Simulation summary

compound & symmetry & case & functional & remark & result \\
\hline
4H-carborundum & P63mc & nearest-neighbor P_Si–Sc_Si pair & HSE06 hybrid DFT & shallow levels aren't counted & highest stable charge 1 e; lowest stable charge 0 e \\
m-hafnium dioxide & - & nearest-neighbor F_i–H_i pair & HSE06 hybrid DFT & F_i–H_i can rearrange into a lower defect; shallow levels aren't counted & highest stable charge 1 e; lowest stable charge -2 e \\
wurtzite gallium(III) nitride & - & nearest-neighbor Al_Ga–H_i pair & HSE06 hybrid DFT & shallow levels aren't counted & highest stable charge 1 e; lowest stable charge -1 e \\
bixbyite indium sesquioxide & - & nearest-neighbor F_i–H_i pair & HSE06 hybrid DFT & shallow levels aren't counted & highest stable charge 1 e; lowest stable charge 0 e \\
monoclinic zirconium oxide & P21/c & nearest-neighbor Al_Zr–Si_Zr pair & HSE06 hybrid DFT & the host may rearrange around Al_Zr–Si_Zr(+2); shallow levels aren't counted & highest stable charge 2 e \\
α-Al2O3 & R-3c & Ca on Al's site next to a vacancy of Al & HSE06 hybrid DFT & Ca_Al–v_Al(+3) can rearrange into a lower defect; the host may rearrange around Ca_Al–v_Al(+3); Ca_Al–v_Al can rearrange into a lower defect; shallow levels aren't counted & highest stable charge 3 e \\